Computed values

PBE+D3 predicts that bismuth iron molybdate (C2/c, #15) (remark: D3 may have made this false) has a ΔEf of -1.7 eV atom⁻¹.

PBEsol gives Zn3Ga3Sb2AsS3 (Cm, #8) a ΔEf of -0.4 eV atom⁻¹.

r2SCAN predicts that Li2CuSn (Fm-3m, #225) has a ΔEf of -0.2 eV atom⁻¹.

HSE06 predicts that Mn2FePd3Ni3 (R32, #155) (remark: not the ground state) has a ΔEf of -0.3 eV atom⁻¹.

HSE06 predicts that Na3SiTe3 (C2/m) has a ΔEf of -0.8 eV atom⁻¹.

r²SCAN+rVV10 gives BiHgCl3 (P-1, #2) a ΔEf of -0.9 eV atom⁻¹.

r²SCAN+rVV10 predicts that MgHgSeS (R3m, #160) has a ΔEf of -0.9 eV atom⁻¹.

r2SCAN predicts that BiSc2RuO8 (Cmmm, #65) has a ΔEf of -2.2 eV atom⁻¹.

optPBE-vdW gives tellurium dioxide (C2, #5) a ΔEf of -1.1 eV atom⁻¹. In the lab, TeO2 (P41212) shows a formation enthalpy of -77.69 kcal/mol (298 K).

r2SCAN gives ScFeSi2 (Pbam, #55) a ΔEf of -0.6 eV atom⁻¹.

SCAN+rVV10 gives Ba3STe2 (I4/mmm) a ΔEf of -2.1 eV atom⁻¹.

r2SCAN gives CaLa4Si3O13 (P63, #173) a ΔEf of -3.6 eV atom⁻¹.

PBEsol predicts that Ti6RuAlC4 (P-6m2, #187) has a ΔEf of -0.8 eV atom⁻¹.

HSE06 gives La3ScO6 (P21/c, #14) a ΔEf of -3.5 eV atom⁻¹.

rVV10 gives H2InBr5 (P1, #1) a ΔEf of -0.7 eV atom⁻¹.

r2SCAN gives Na2ZnS2 (P21/c, #14) a ΔEf of -1.2 eV atom⁻¹.